Mg$_{3}$Au$_{4}$Al (space group P4/mmm, tetragonal) | mBEEF | unit-cell volume (8 atoms) 133.1 Å³ | volume per atom 16.64 Å³
CdWN$_{2}$ (space group P6$_{3}$mc, hexagonal) | rev-vdW-DF2 | unit-cell volume (8 atoms) 97.52 Å³
TiWMoAl (space group F-43m) | PBE | unit-cell volume 251.9 Å³ | number of formula units Z 4
Mn2Ag2AlS6 (space group C2/m) | PET-OMat-S (machine-learned potential) | unit-cell volume 445.3 Å³ | number of formula units Z 2
Si$_{7}$C$_{7}$H$_{9}$ (space group C2/m, monoclinic) | r²SCAN | unit-cell volume 992.7 Å³ | number of formula units Z 4
Ag$_{2}$BeSiS$_{4}$ (space group I$\bar{4}$, tetragonal) | r²SCAN | unit-cell volume 305.8 Å³ | number of atoms in the cell 16 | volume per atom 19.11 Å³
Ni$_{2}$PdCl$_{6}$ (space group P2$_{1}$/m, monoclinic) | r²SCAN+rVV10 | unit-cell volume (18 atoms) 366.7 Å³
La$_{2}$NiAuN (space group P4/mmm, tetragonal) | r²SCAN | unit-cell volume (5 atoms) 102.2 Å³ | volume per atom 20.44 Å³
Zr$_{4}$CN$_{3}$ (space group C2/m, monoclinic) | PBEsol | unit-cell volume (Z = 2) 192.8 Å³ | volume per atom 12.05 Å³
MgZn4Te4Se (space group I-4) | r²SCAN | unit-cell volume 565.4 Å³ | number of formula units Z 2
In$_{4}$GaP$_{3}$Sb$_{2}$ (space group R3m, rhombohedral) | PET-MAD-S 1.6 (machine-learned potential) | unit-cell volume (hexagonal axes) 843.5 Å³ | number of formula units Z 3
Ba$_{2}$Ca$_{6}$ZnAg$_{3}$ (space group I4mm, tetragonal) | r²SCAN | unit-cell volume (Z = 2) 803.4 Å³